Simulation summary

We ran PET-MAD-S 1.6+D3(BJ) (machine-learned potential) on Al2Se2ClBr [Pmm2] and found that its unit cell volume is 135.1 Å³ and its number of formula units Z is 1. We ran PET-OMAD-S (machine-learned potential) on β-brass (ZnCu) [Pm-3m] and found that its volume of the conventional unit cell (Z = 1) is 24.62 Å³ and its volume per atom is 12.31 Å³. We ran BLYP on CdHgTe2 [R3m] and found that its unit cell volume (hexagonal axes, 24 atoms) is 936.0 Å³. When MgZr(PO4)2·4H2O [P-1] is calculated with DFT-r2SCAN, the unit cell volume (48 atoms) is 471.4 Å³. We ran r2SCAN+rVV10 on Na4BC11(BH4)2 [C2] and found that its cell volume V (52 atoms) is 499.7 Å³. We ran MS-PBEl on TaRhPb [F-43m] and found that its unit cell volume (Z = 4) is 241.4 Å³. We ran PET-MAD-S 1.6+D3(BJ) (machine-learned potential) on potassium tetrafluoroindate [I-4m2] and found that its conventional cell volume (Z = 2) is 196.6 Å³. We ran DFT-PBEsol on Nb2Co2SiGe [P-4m2] and found that its unit cell volume (6 atoms) is 88.09 Å³ and its volume per atom is 14.68 Å³. When Ba4As2I [R-3m] is calculated with r2SCAN+rVV10, the volume of the unit cell (hexagonal axes) is 970.6 Å³ and the number of formula units Z is 3. When ScAgZnAl [F-43m] is calculated with DFT (LDA), the conventional cell volume (Z = 4) is 256.5 Å³. When SmAuBi2 [P4/nmm] is calculated with r2SCAN+rVV10, the unit cell volume (Z = 2) is 209.2 Å³. We ran DFT (LDA) on BaAu2GeTe4 [I222] (remark: doubtful: it relaxed to a cell whose proportions differ from the given one's by over 8%) and found that its conventional cell volume (Z = 2) is 482.7 Å³.